Calculated properties

Na2CdGeO4 (I-42m, tetragonal)
functional: a learned potential, harmonic, on a structure that the potential relaxed and DFT didn't
ω_upper/ω_lower of the lowest phonon gap (MLIP, 1 if none): 1.35
zero-point energy from a machine-learned potential: 62.4 meV per atom
vibrational entropy at 298 K from a machine-learning potential: 175.2 J/(mol K)

MnV2O7 (C2, monoclinic)
functional: PET-OMat, harmonic, on a structure that the potential relaxed and DFT didn't
ω_upper/ω_lower of the lowest phonon gap (MLIP, 1 if none): 1.06
zero-point energy from a machine-learned potential: 73.6 meV per atom
vibrational entropy at 298 K from a machine-learning potential: 186 J/(mol K)

TaNbN2I2 (Pmm2)
functional: PET-MAD, harmonic, on a structure that the potential relaxed and DFT didn't
ω_upper/ω_lower of the lowest phonon gap (MLIP, 1 if none): 1.8
zero-point energy from a machine-learned potential: 47.0 meV per atom
vibrational entropy at 298 K from a machine-learning potential: 186.0 J/(mol K)

ScNbRhH2 (P4/nmm, tetragonal), element: H
functional: a learned potential, harmonic, on a structure that the potential relaxed and DFT didn't
ω_upper/ω_lower of the lowest phonon gap (MLIP, 1 if none): 3.01
zero-point energy from a machine-learned potential: 111.1 meV per atom
vibrational entropy at 298 K from a machine-learning potential: 91.5 J/(mol K)
hydrogen phonon band centre from a machine-learned interatomic potential: 1209 1/cm
rms displacement of H along one axis at 298 K from a machine-learned potential: 0.127 Å

Ca4BiTe2I (Cmmm, orthorhombic)
functional: a learned potential, harmonic, on a structure that the potential relaxed and DFT didn't
ω_upper/ω_lower of the lowest phonon gap (MLIP, 1 if none): 1.19
zero-point energy from a machine-learned potential: 21.7 meV per atom
vibrational entropy at 298 K from a machine-learning potential: 342.4 J/(mol K)

lanthanum sesquicarbide (La2C3) (C2/m, monoclinic)
functional: PET-OMat, harmonic (on a structure that the potential relaxed and DFT didn't)
ω_upper/ω_lower of the lowest phonon gap (MLIP, 1 if none): 1.31
zero-point energy from a machine-learned potential: 68.1 meV per atom
vibrational entropy at 298 K from a machine-learning potential: 125.5 J/(mol K)
harmonic heat capacity at 298 K by a learned potential: 97.0 J/(mol K)

MoH (P63/mmc, hexagonal), element: Mo
functional: PET-MAD, harmonic (on a structure that the potential relaxed and DFT didn't)
ω_upper/ω_lower of the lowest phonon gap (MLIP, 1 if none): 3.59
zero-point energy from a machine-learned potential: 87.4 meV per atom
vibrational entropy at 298 K from a machine-learning potential: 38.8 J/(mol K)
harmonic heat capacity at 298 K by a learned potential: 32.2 J/(mol K)
molybdenum phonon band centre from a machine-learned interatomic potential: 144 1/cm
rms displacement of Mo along one axis at 298 K from a machine-learned potential: 0.073 Å

BaMoSi2O6 (I4/m, tetragonal)
functional: PET-OMat, harmonic (on a structure that the potential relaxed and DFT didn't)
ω_upper/ω_lower of the lowest phonon gap (MLIP, 1 if none): 1.03
zero-point energy from a machine-learned potential: 79.7 meV per atom
vibrational entropy at 298 K from a machine-learning potential: 195 J/(mol K)
harmonic heat capacity at 298 K by a learned potential: 175 J/(mol K)

YNiH3 (Cmcm, orthorhombic), element: Ni
functional: a learned potential, harmonic, on a structure that the potential relaxed and DFT didn't
ω_upper/ω_lower of the lowest phonon gap (MLIP, 1 if none): 1.43
zero-point energy from a machine-learned potential: 130.8 meV per atom
vibrational entropy at 298 K from a machine-learning potential: 72.5 J/(mol K)
nickel phonon band centre from a machine-learned interatomic potential: 161 1/cm
rms displacement of Ni along one axis at 298 K from a machine-learned potential: 0.084 Å

AcCdInO4 (Pnma, orthorhombic)
functional: PET-MAD, harmonic, on a structure that the potential relaxed and DFT didn't
ω_upper/ω_lower of the lowest phonon gap (MLIP, 1 if none): 1.08
zero-point energy from a machine-learned potential: 48.9 meV per atom
vibrational entropy at 298 K from a machine-learning potential: 187.6 J/(mol K)

NaAgSc2O4 (P-3m1, trigonal)
functional: a learned potential, harmonic, on a structure that the potential relaxed and DFT didn't
ω_upper/ω_lower of the lowest phonon gap (MLIP, 1 if none): 1
zero-point energy from a machine-learned potential: 62.1 meV per atom
vibrational entropy at 298 K from a machine-learning potential: 160.0 J/(mol K)

NaBaTeF (P4/nmm, tetragonal), element: Na
functional: a learned potential, harmonic, on a structure that the potential relaxed and DFT didn't
ω_upper/ω_lower of the lowest phonon gap (MLIP, 1 if none): 1
zero-point energy from a machine-learned potential: 26.3 meV per atom
vibrational entropy at 298 K from a machine-learning potential: 153.6 J/(mol K)
sodium phonon band centre from a machine-learned interatomic potential: 171 1/cm
rms displacement of Na along one axis at 298 K from a machine-learned potential: 0.133 Å

CuNiO2 (P3121)
functional: a learned potential, harmonic, on a structure that the potential relaxed and DFT didn't
ω_upper/ω_lower of the lowest phonon gap (MLIP, 1 if none): 1.03
zero-point energy from a machine-learned potential: 60.1 meV per atom
vibrational entropy at 298 K from a machine-learning potential: 77.6 J/(mol K)

ZrV2H3 (R-3m, rhombohedral), element: H
functional: a learned potential, harmonic, on a structure that the potential relaxed and DFT didn't
ω_upper/ω_lower of the lowest phonon gap (MLIP, 1 if none): 3.59
zero-point energy from a machine-learned potential: 138.9 meV per atom
vibrational entropy at 298 K from a machine-learning potential: 86.4 J/(mol K)
hydrogen phonon band centre from a machine-learned interatomic potential: 1287 1/cm
rms displacement of H along one axis at 298 K from a machine-learned potential: 0.128 Å

Ag2GaTe2I (I-4m2, tetragonal), element: Ag
functional: a learned potential, harmonic, on a structure that the potential relaxed and DFT didn't
ω_upper/ω_lower of the lowest phonon gap (MLIP, 1 if none): 1.11
zero-point energy from a machine-learned potential: 19.6 meV per atom
vibrational entropy at 298 K from a machine-learning potential: 286.2 J/(mol K)
silver phonon band centre from a machine-learned interatomic potential: 79 1/cm
rms displacement of Ag along one axis at 298 K from a machine-learned potential: 0.206 Å

KNi2O4 (R-3m, rhombohedral)
functional: PET-OMat, harmonic (on a structure that the potential relaxed and DFT didn't)
ω_upper/ω_lower of the lowest phonon gap (MLIP, 1 if none): 1
zero-point energy from a machine-learned potential: 67.7 meV per atom
vibrational entropy at 298 K from a machine-learning potential: 119.7 J/(mol K)
harmonic heat capacity at 298 K by a learned potential: 133.0 J/(mol K)